| Formula | Functional | Remark | n (λ = 633 nm) |
|---|---|---|---|
| a-In-Zn-Sn-O (cation ratio In:Zn:Sn = 36:35:29) | r2SCAN with HSE06's shift | a learned potential made the glass | 2.112 |